{"formula": "CsLaCdS3", "sg": "Cmcm", "xc": "r2SCAN+rVV10", "unit cell volume (Z = 4) [Å³]": 732.0}
{"formula": "Na3BeO3", "sg": "P21/c", "xc": "DFT (r2SCAN)", "unit cell volume [Å³]": 318.9, "number of formula units Z": 4}
{"formula": "hexagonal GaTi4C2O", "sg": "P-6m2, No. 187", "xc": "hybrid DFT (HSE06)", "unit cell volume [Å³]": 92.84, "number of atoms in the cell": 8, "volume per atom [Å³]": 11.61}
{"formula": "orthorhombic AuEuSi", "sg": "Imm2, No. 44", "xc": "DFT (r2SCAN)", "unit cell volume [Å³]": 255.2, "number of atoms in the cell": 12, "volume per atom [Å³]": 21.27}
{"formula": "hcp Cu", "sg": "P63/mmc", "xc": "DFT (PBE)", "unit cell volume (2 atoms) [Å³]": 23.76}
{"formula": "orthorhombic TiHfGe2Si2", "sg": "F222, No. 22", "xc": "DFT (r2SCAN)", "unit cell volume [Å³]": 381.2, "number of atoms in the cell": 24}
{"formula": "TaCo", "sg": "Immm", "xc": "hybrid DFT (HSE06)", "unit cell volume [Å³]": 168.7, "number of formula units Z": 6, "volume per atom [Å³]": 14.06}
{"formula": "Ba3Al2In2", "sg": "Immm", "xc": "PET-MAD-S 1.6 (machine-learned potential)", "unit cell volume [Å³]": 513.7, "number of atoms in the cell": 14, "volume per atom [Å³]": 36.69}
{"formula": "Be2CuGaTe4", "sg": "I-42m", "xc": "DFT-LDA", "unit cell volume (16 atoms) [Å³]": 377.4}
{"formula": "rhombohedral Bi2AuK4Rb", "sg": "R-3m, No. 166", "xc": "DFT (PBEsol)", "unit cell volume (hexagonal axes) [Å³]": 919.4, "number of formula units Z": 3, "volume per atom [Å³]": 38.31}
{"formula": "rhombohedral NiCaF6", "sg": "R-3, No. 148", "xc": "DFT (r2SCAN)", "unit cell volume (hexagonal axes) [Å³]": 307.2, "number of formula units Z": 3, "volume per atom [Å³]": 12.80}
{"formula": "MnCr2N2", "sg": "I4/mmm", "xc": "DFT (r2SCAN)", "unit cell volume [Å³]": 102.4, "number of atoms in the cell": 10}
{"formula": "monoclinic ZnSn2PbSeS3", "sg": "Cm, No. 8", "xc": "DFT (PBEsol)", "unit cell volume [Å³]": 391.8, "number of atoms in the cell": 16, "volume per atom [Å³]": 24.49}
{"formula": "Li2YSbS4", "sg": "I-4m2", "xc": "SCAN", "unit cell volume (Z = 2) [Å³]": 326.2, "volume per atom [Å³]": 20.39}
{"formula": "orthorhombic WMoGe4", "sg": "Cmmm, No. 65", "xc": "DFT (r2SCAN)", "unit cell volume (12 atoms) [Å³]": 180.7}
{"formula": "TiNiCo6", "sg": "Fm-3m", "xc": "EAM (force field)", "unit cell volume [Å³]": 380.4, "number of formula units Z": 4}
{"formula": "tetragonal Rh2ThB2C", "sg": "I4/mmm, No. 139", "xc": "DFT (r2SCAN)", "unit cell volume [Å³]": 152.6, "number of formula units Z": 2}
{"formula": "tetragonal RuLa5Se4", "sg": "I4/m, No. 87", "xc": "DFT (r2SCAN)", "unit cell volume [Å³]": 576.1, "number of formula units Z": 2}
{"formula": "C40 VSi2", "sg": "P6_222, No. 180", "xc": "DFT-LDA", "unit cell volume (Z = 3) [Å³]": 110.3, "volume per atom [Å³]": 12.25}
{"formula": "tetragonal Sn4Se3Te", "sg": "P4mm, No. 99", "xc": "rev-vdW-DF2", "unit cell volume (8 atoms) [Å³]": 230.4}
{"formula": "rhombohedral Rh3Ni3Ti2", "sg": "R-3m, No. 166", "xc": "PET-OMat-S (machine-learned potential)", "unit cell volume (hexagonal axes, 24 atoms) [Å³]": 314.0}
{"formula": "trigonal KSi2", "sg": "P-3m1, No. 164", "xc": "r2SCAN+rVV10", "unit cell volume [Å³]": 75.27, "number of formula units Z": 1}
{"formula": "monoclinic Ta2Sr3Ba3N6", "sg": "Pm, No. 6", "xc": "DFT (PBEsol)", "unit cell volume [Å³]": 302.3, "number of formula units Z": 1}
{"formula": "orthorhombic Mo6NbV", "sg": "Amm2, No. 38", "xc": "PET-OMAD-S (machine-learned potential)", "unit cell volume [Å³]": 244.3, "number of formula units Z": 2, "volume per atom [Å³]": 15.27}
{"formula": "B2 CdSr", "xc": "DFT-LDA", "unit cell volume [Å³]": 59.63, "number of formula units Z": 1, "volume per atom [Å³]": 29.82}
{"formula": "tetragonal Ga2AuPd", "sg": "P4/mmm, No. 123", "xc": "mBEEF", "unit cell volume [Å³]": 61.17, "number of atoms in the cell": 4}
{"formula": "rhombohedral TiO3", "sg": "R-3m, No. 166", "xc": "DFT (PBEsol)", "unit cell volume (hexagonal axes, 12 atoms) [Å³]": 168.1}
{"formula": "ZrTiS4Br4", "sg": "C2", "xc": "BEEF-vdW", "unit cell volume [Å³]": 556.5, "number of formula units Z": 2}
{"formula": "monoclinic Pb2SeO4F2", "sg": "C2/c, No. 15", "xc": "SevenNet-0 (machine-learned potential)", "unit cell volume [Å³]": 572.4, "number of atoms in the cell": 36, "volume per atom [Å³]": 15.90}
{"formula": "rock-salt VN", "xc": "DFT (r2SCAN)", "unit cell volume [Å³]": 69.24, "number of atoms in the cell": 8}
{"formula": "trigonal HgPbS2", "sg": "P-3m1, No. 164", "xc": "PET-OMAD-S (machine-learned potential)", "unit cell volume [Å³]": 92.72, "number of atoms in the cell": 4, "volume per atom [Å³]": 23.18}
{"formula": "hexagonal Fe5Zr", "sg": "P6/mmm, No. 191", "xc": "DFT (r2SCAN)", "unit cell volume (6 atoms) [Å³]": 83.28}